First-principles data

With DFT (r2SCAN), we obtain for the 119Sn Mössbauer spectrum of La3CoGa3Sn2 in P-62m a δ(Sn) relative to CaSnO3 or SnO2 of 2.04 mm/s, a quadrupole splitting (QS) at the Sn site of 1.80 mm/s, a Vzz(Sn) of -21.7 ×10²¹ V/m² and a Sn quadrupolar asymmetry parameter ηQ of 0.00.

With r2SCAN+rVV10, we obtain for 119Sn Mössbauer spectroscopy of In2USnTe4 in #10 a δ(Sn) relative to CaSnO3 or SnO2 of 3.57 mm/s, a quadrupole splitting (QS) at the Sn site of -0.32 mm/s, a Vzz(Sn) of 3.84 ×10²¹ V/m² and a Sn quadrupolar asymmetry parameter ηQ of 0.05.

With DFT (r2SCAN), we obtain for 119Sn Mössbauer spectroscopy of Sr8ZnSn2 in #12 a δ(Sn) relative to CaSnO3 or SnO2 of 1.88 mm/s and a Sn quadrupolar asymmetry parameter ηQ of 0.91.

Calculations on 119Sn Mössbauer spectroscopy of Zr4Sn in #74 with DFT (r2SCAN) yield a δ(Sn) relative to CaSnO3 or SnO2 of 1.47 mm/s, a quadrupole splitting (QS) at the Sn site of 0.29 mm/s, a Vzz(Sn) of -3.16 ×10²¹ V/m² and a Sn quadrupolar asymmetry parameter ηQ of 0.83.